r²SCAN with HSE06 band edges predicts that AuCu3 on 4H-SiC(0001) (remark: this method failed its lab check) has an electron barrier of 1.67 eV and a hole barrier of 1.46 eV.
r²SCAN+rVV10 with HSE06 band edges predicts that tetragonal ZnSnAs2(110) contacted by 1T-PdTe2(0001) (remark: this method failed a lab check: a barrier's change between two metals on one substrate) has an electron barrier of 0.24 eV and a hole barrier of 0.40 eV.